First-principles data

Calculations on Mg vacancy in Mg3ZnO4 (Pmmm) (site 1a at 0 0 0) with r2SCAN with HSE06 band edges (remark: further charges may be stable) yield a free-to-bound emission linewidth at 300 K (electron capture in charge state -1) of 0.67 eV.
Calculations on a N atom occupying an O lattice site (N_O) in Sr₃GeO₅ (P4/ncc) (Wyckoff site 16g, x = 0.08, y = 0.66, z = 0.4) with r2SCAN with HSE06 band edges yield a free-to-bound emission linewidth at 300 K (electron capture in charge state 0) of 0.65 eV.
With r2SCAN with HSE06 band edges, we obtain for Sb vacancy in Nb3Sb2Te5 (I-43m) a free-to-bound emission linewidth at 300 K (electron capture in charge state +1) of 0.16 eV.
With r2SCAN with HSE06 band edges, we obtain for the O vacancy (V_O) in garnet-type Ca₃Zn₃Te₂O₁₂ (remark: further charges may be stable) a free-to-bound emission linewidth at 300 K (electron capture in charge state +2) of 0.68 eV.
With r2SCAN+rVV10 with HSE06 band edges, we obtain for a Fe atom occupying a Sc lattice site (Fe_Sc) in scandium(III) telluride (Fddd) (Wyckoff site 16g, x = 0.12, y = 0.12, z = 0.04) a free-to-bound emission linewidth at 300 K (electron capture in charge state 0) of 0.24 eV.
With r2SCAN with HSE06 band edges, we obtain for the S vacancy (V_S) in zinc-blende beryllium sulfide (F4̄3m) a PL band width W(300 K) for hole capture by the +1 state of 0.58 eV.
With r2SCAN with HSE06 band edges, we obtain for Al vacancy in InAl7N8 (Cm) (site 2a at 0.09 0 0.67) a free-to-bound emission linewidth at 300 K (electron capture in charge state -2) of 0.55 eV.
With r2SCAN with HSE06 band edges, we obtain for a Mo antisite on the Mg site (Mo_Mg) in Mg₂Mo₃O₈ (P6₃mc) (Wyckoff site 2b, x = 1/3, y = 2/3, z = 0.39) (remark: further charges may be stable) a free-to-bound emission linewidth at 300 K (electron capture in charge state +2) of 0.36 eV.
Calculations on F on Se's site in Mg3Te2Se (Cc) with r2SCAN+rVV10 with HSE06 band edges yield a PL band width W(300 K) for hole capture by the 0 state of 0.59 eV.
Calculations on a F atom occupying an O lattice site (F_O) in aluminum vanadate (P1̄) (on the 2i (0.25, 0.8, 0.53) site) with r2SCAN with HSE06 band edges (remark: further charges may be stable) yield a PL band width W(300 K) for hole capture by the 0 state of 0.73 eV.
Calculations on the Ga vacancy (V_Ga) in GaAlP₂ (R3m) with r2SCAN with HSE06 band edges (remark: further charges may be stable) yield a PL band width W(300 K) for hole capture by the -2 state of 0.24 eV.
Calculations on F on O's site in wolframite-type GaTaO4 (P2/c) (site 4g at 0.23 0.11 0.92) with r2SCAN with HSE06 band edges yield a PL band width W(300 K) for hole capture by the 0 state of 0.70 eV.
With r2SCAN with HSE06 band edges, we obtain for a N atom occupying an O lattice site (N_O) in β-gallium oxide (on the 4i (0.5, 0, 0.76) site) a PL band width W(300 K) for hole capture by the -1 state of 0.63 eV.
With r2SCAN+rVV10 with HSE06 band edges, we obtain for a P atom occupying a Se lattice site (P_Se) in barium triselenide (P4̄2₁m) (on the 2c site with fractional coordinates (0, 0.5, 0.17)) a free-to-bound emission linewidth at 300 K (electron capture in charge state 0) of 0.34 eV.
With r2SCAN with HSE06 band edges, we obtain for an Al atom occupying a Ge lattice site (Al_Ge) in BaGeSi₃O₉ (P6̄c2) (remark: further charges may be stable) a free-to-bound emission linewidth at 300 K (electron capture in charge state 0) of 0.80 eV.
With r2SCAN with HSE06 band edges, we obtain for the O vacancy (V_O) in YBi(PO₄)₂ (I4̄m2) (on the 8i (0.32, 0, 0.1) site) (remark: further charges may be stable) a PL band width W(300 K) for hole capture by the -1 state of 0.72 eV.